cubic V3Sb(100) deposited on δ-Ni2Si(001) / r2SCAN+rVV10 / work of separation 4.22 J/m² / shortest distance across 2.40 Å / contact potential -0.99 eV
Na2C2 (Immm) / r2SCAN meta-GGA / energy above hull 114 meV/atom / cohesive energy 4.23 eV/atom / density 1.65 g/cm³; vs observed: Na2C2 (tetragonal, I41/acd): density = 1.575 g/cm³
Ca3PtSn3 (C2/m) / r2SCAN meta-GGA / volume 26.8 Å³/atom
AgBiZnO4 (Imma) / HSE06 + spin-orbit coupling / undoped Seebeck coefficient (c, 300 K) -541 μV/K / undoped Seebeck coefficient (c, 600 K) -266 μV/K / undoped Seebeck coefficient (c, 900 K) -190 μV/K
Li2CuPS4 (I-42m) / HSE06+BSE / binding energy of the lowest direct exciton 0.365 eV / energy of the lowest bright exciton 2.706 eV / onset of strong absorption (10 per μm) 2.615 eV / reflectance at 589 nm 20.50 % / refractive index at 589 nm 2.655
CaNi4Ga (Cmmm) / r2SCAN meta-GGA / unscreened plasma energy of free electrons 4.30 eV / least unscreened plasma energy over polarisations 3.84 eV / lowest plasmon 12.97 eV / plasmonic quality −ε1/ε2 at 633 nm 0.31 / sunlight absorbed by an opaque piece 37 % / daylight through a 10 nm film 25 %
Zr3Ti2Zn (P4/mmm) / DFT (PBEsol) / lowest optical phonon at the zone centre (negative if imaginary) 75.93 cm⁻¹
PtF4 (Fdd2) / r2SCAN meta-GGA / shear modulus 20.0 GPa / Young's modulus 51.9 GPa / Poisson ratio 0.29 / density 7.07 g/cm³ / hydrostatic bulk modulus 36.0 GPa / universal anisotropy index 1.5; vs observed: density = 7.08 g/cm³
Zn4(P2S6)3 (C2/m) / r2SCAN+rVV10 / mean on site force constant (Zn) 110 N/m / mean on site force constant (P) 375 N/m / mean on site force constant (S) 169 N/m
Tl2HfCl6 (Fm-3m) / r2SCAN+rVV10 shifted to the HSE06 gap / onset of direct absorption at 10 per μm 5.59 eV / direct absorption at 589 nm 0.00 per μm / efficiency of an ideal solar cell 0.5 μm thick by direct absorption 0.0 %
CaAs2 (010) surface (Pnma), 5.7 Å thick film / r2SCAN meta-GGA (remark: doubtful) / work function 4.09 eV
LaYNi4Sn2 (P-6m2) / r2SCAN meta-GGA / interband ε2 (3 eV) 7.8 / interband ε2 (5 eV) 8.5
MnCoAs6 (C2/m) / r2SCAN meta-GGA / nearest neighbours (Co–As) 2.34 Å / nearest neighbours (Mn–As) 2.43 Å
SrZr4(AsO4)6 (R-3), Mo dopant on an As site (Mo_As) / r2SCAN with HSE06 band edges (remark: further charges may be stable) / transition level above valence band (+1/-1) 4.03 eV / transition level below conduction band (+1/-1) 2.38 eV
AgCdGaTe3 (I-42d), temperature: 300, grain: 20 / Boltzmann equation in r2SCAN+rVV10 / mean lattice thermal conductivity at 300 K by the Boltzmann equation in r2SCAN 1.54 W/(m K) / lattice thermal conductivity in its worst direction at 300 K by the Boltzmann equation in r2SCAN 1.41 W/(m K) / ratio of the best direction's lattice thermal conductivity to the worst's at 300 K by the Boltzmann equation in r2SCAN 1.14 / mean width of the phonons, as a share of their frequency, at 300 K by the Boltzmann equation in r2SCAN 3.36 % / share of the lattice thermal conductivity that is tunnelling between modes at 300 K by the Boltzmann equation in r2SCAN 9.30 % / mean lattice thermal conductivity in r2SCAN with dispersion forces at 300 K in grains of 20 nm 0.576 W/(m K)
Mg2TiO4 (Imma), at 4 GPa / rigid-ion Morse (force field) / volume 10.7 Å³/atom